Calculated properties

RbAuS2 in P4/mbm | DFT-r2SCAN | E_form: -0.71 eV/atom
Li4NBr in R-3m | DFT-r2SCAN | E_form: -0.89 eV/atom
HfTiCl4 in Cm | r2SCAN+D4 | E_form: -1.85 eV/atom
LiSrBi2Br in P4/nmm | r2SCAN+rVV10 | E_form: -0.67 eV/atom
FeO in P4/nmm | DFT-r2SCAN | E_form: -1.23 eV/atom [observed: FeO (Fm-3m): formation enthalpy = -272 kJ/mol, or -1.41 eV/atom]
NaCu2O3 in Pmmn | DFT-r2SCAN | E_form: -0.97 eV/atom
KLi2Bi in Pmmn | DFT-PBE | E_form: -0.50 eV/atom
CsFeCr4Se8 in C2/m | DFT-r2SCAN | E_form: -0.85 eV/atom
CaIr4Ga2 in P42/mnm | DFT-r2SCAN | E_form: -0.44 eV/atom
V5Mo3MnSn in Cm | DFT-PBE | E_form: -0.08 eV/atom
AcPO4 in I41/a | DFT-r2SCAN | E_form: -3.28 eV/atom
GaVO4 in Imma | DFT-r2SCAN | E_form: -2.30 eV/atom
TaRuRhAl in P4mm | DFT (LDA) (remark: doubtful: it includes the strain energy of another functional's geometry) | E_form: -0.67 eV/atom
ordered Rb0.25K0.75Cl in Im-3m | r2SCAN+rVV10 | E_form: -2.26 eV/atom
PbAs2O6 in P-31m | DFT (LDA) | E_form: -1.55 eV/atom
L11 PtAg | r2SCAN+rVV10 (remark: doubtful: it includes the strain energy of another functional's geometry) | E_form: -0.08 eV/atom